DFT results

r2SCAN + SOC predicts that hole carriers in BiAsSe3 (P2_1/m) (remark: The undoped crystal's own electrons and holes change the coefficient by 10 μV/K or more up to 10¹⁸ per cm³ at 300 K, up to 10¹⁹ at 600 K and up to 10²⁰ at 900 K, and the second set's often at heavier doping and lower temperature too. Those values hang on the gap, and on giving electrons and holes the same relaxation time. r2SCAN usually makes a gap too narrow. HSE06 gives these bands a gap of 0.30 eV) has a Seebeck coefficient α for a doping density of 1e+18/cm³ at 300 K of 290 uV/K, a Seebeck coefficient α for a doping density of 1e+19/cm³ at 300 K of 222 uV/K and a Seebeck coefficient α for a doping density of 1e+20/cm³ at 300 K of 78 uV/K.
DFT (r2SCAN) predicts that dimagnesium tricarbide (C2/m) (absolute temperature 600 K) has a median phonon mean free path for heat conduction of 7.5 nm, a median heat-carrier speed of 5.0 km s⁻¹ and a thermal-conductivity-weighted median phonon lifetime of 1.5 ps.
DFT (r2SCAN) predicts that Mn5P2Te2 (P-3m1) has a formation energy of -0.54 eV atom⁻¹.
DFT (r2SCAN) predicts that CSi3 (Pmmn) has a density of 2.701 g/cm^3, a ⟨d_NN⟩ of 1.929 Å, an a of 3.418 Å, a b-axis length of 7.000 Å, a c of 4.948 Å and a mean distance d_avg of the 4 nearest atoms from the C site of 1.952 Å.
DFT (r2SCAN) gives the (001) surface of Sc2ZrZnN (P4/mmm) (ending in Sc2N over ZrZn) a vacuum work function of 3.31 eV.
DFT (r2SCAN) predicts that Co5CuAl6 (Cmmm) has an electronic density of states near the Fermi level (within about 0.4 eV) of 0.355 states/eV per atom, a spin polarisation of the electronic states near the Fermi level of 33.83 % and a maximum spin magnetic moment on a single atom of 0.875 μ_B.
DFT (r2SCAN) gives neptunium-237 Mössbauer spectra of Rb2K3NpO6 (C2/m) a neptunium isomer shift referenced to NpAl2 of -80 mm/s, a Np quadrupole coupling constant of -16.60 mm/s, an EFG V_zz (Np) of -8.49 ×10²¹ V/m² and an EFG asymmetry parameter η at the Np site of 0.62.
DFT (r2SCAN) gives the (100) face of strontium trisulfide (P-42_1m) (thickness t = 16.6 Å) a CBM depth below vacuum of 3.83 eV.
DFT (r2SCAN) gives Y3Rh9Ga3Si2 (P-62m) an occupation n_4d per Y atom of 2.0, an occupied Y 4d band center relative to the Fermi level of -2.85 eV, an occupation n_4d per Rh atom of 8.4, an occupied Rh 4d band center relative to the Fermi level of -2.65 eV, an occupation n_4s per Ga atom of 1.1 and an occupied Ga 4s band center relative to the Fermi level of -7.17 eV.
DFT (r2SCAN) gives CoNi6Rh2 (C2/m) a Co magnetic moment of 2.08 μ_B and a Rh magnetic moment of 0.69 μ_B.
DFT (r2SCAN) predicts that Ruddlesden–Popper SRO327 (I4/mmm) has a Ru magnetic moment of 1.14 μ_B.
r2SCAN+rVV10 shifted to the HSE06 gap predicts that Cs2CeI4Cl2 (C2/m) has a refractive index in the long-wavelength limit of 2.01, a high-frequency relative permittivity of 4.03, a refractive index at a wavelength of 589 nm of 2.36, a long-wavelength refractive-index anisotropy of 0.180, a birefringence Δn at 589 nm of 0.554 and a photon energy hν at the 1 per micron onset of direct absorption of 2.15 eV.